When triclinic AgBrCl3Ga (space group #1) is calculated with PET-OMAD-S (machine-learned potential), the cell volume (Z = 1) is 177.8 Å³.

When tetragonal GeInKPd2 (space group #129) is calculated with r2SCAN+rVV10, the unit cell volume is 217.3 Å³, the number of formula units Z is 2 and the volume per atom is 21.73 Å³.

When Li6AgAuO2 (space group P-6m2) is calculated with HSE06 hybrid DFT, the unit cell volume is 155.9 Å³ and the number of formula units Z is 1.

When tetragonal Cd2Ti (space group #129) is calculated with r2SCAN+rVV10, the unit-cell volume is 115.8 Å³ and the number of atoms in the cell is 6.

We ran r2SCAN+U on monoclinic O5VZn3 (space group #12) and found that its unit cell volume (72 atoms) is 751.7 Å³.

We ran PET-OMAD-S (machine-learned potential) on CdBeSeTe (space group P3m1) and found that its volume of the unit cell is 99.62 Å³, its number of atoms in the cell is 4 and its volume per atom is 24.90 Å³.

When tetragonal Al4CdGa2La (space group #123) is calculated with PBEsol+D3, the cell volume V is 159.2 Å³ and the number of atoms in the cell is 8.

When tetragonal InNaTe2 (space group #140) is calculated with DFT (PBEsol), the unit cell volume is 481.2 Å³ and the number of atoms in the cell is 16.

We ran r2SCAN meta-GGA on trigonal Na2Se (space group #164) (remark: doubtful) and found that its volume of the unit cell is 87.65 Å³ and its number of formula units Z is 1.

We ran r2SCAN meta-GGA on MoSb2O6 (space group Fmm2) and found that its cell volume V (Z = 4) is 522.0 Å³.

We ran PET-OMAD-S+D3(BJ) (machine-learned potential) on RuO4 (space group C2/c) and found that its unit cell volume is 297.0 Å³ and its number of atoms in the cell is 20.

When hexagonal Cu6NbTi2 (space group #191) is calculated with PET-MAD-S 1.6 (machine-learned potential), the conventional cell volume (9 atoms) is 119.2 Å³.

When monoclinic Cd2HgMgO6Zn2 (space group #8) is calculated with SevenNet-l3i5 (machine-learned potential), the unit-cell volume (24 atoms) is 354.2 Å³.

When monoclinic Ge5SiSn4 (space group #8) is calculated with DFT (PBEsol), the volume of the conventional unit cell is 537.6 Å³ and the number of formula units Z is 2.

We ran SevenNet-0 (machine-learned potential) on monoclinic O3PbZr (space group #8) and found that its cell volume is 301.6 Å³, its number of formula units Z is 4 and its volume per atom is 15.08 Å³.

When trigonal RuTa3W2 (space group #156) is calculated with MS0, the cell volume V is 96.57 Å³ and the number of atoms in the cell is 6.

When CsCl-type PtSc is calculated with r2SCAN meta-GGA, the conventional cell volume is 35.48 Å³ and the number of formula units Z is 1.

When tetragonal CdTe2Zn (space group #115) is calculated with r2SCAN meta-GGA, the cell volume V is 127.1 Å³ and the number of formula units Z is 1.

We ran r2SCAN+D3(BJ) on hexagonal GaPd2Sc (space group #194) and found that its cell volume (Z = 2) is 133.4 Å³ and its volume per atom is 16.67 Å³.

When trigonal AsPSb2Sc4 (space group #164) is calculated with HSE06 hybrid DFT, the unit cell volume (8 atoms) is 179.0 Å³.

We ran r2SCAN meta-GGA on CdNiSeTe (space group Cm) and found that its cell volume (8 atoms) is 205.3 Å³ and its volume per atom is 25.66 Å³.

When monoclinic GaGeSe (space group #12) is calculated with rVV10, the cell volume V is 305.1 Å³, the number of atoms in the cell is 12 and the volume per atom is 25.43 Å³.

We ran MACE-MPA-0 (machine-learned potential) on Ti3CrN4 (space group C2/m) and found that its unit cell volume (16 atoms) is 147.8 Å³.

When orthorhombic BiCuZn (space group #63) is calculated with optPBE-vdW, the conventional cell volume is 254.7 Å³, the number of atoms in the cell is 12 and the volume per atom is 21.22 Å³.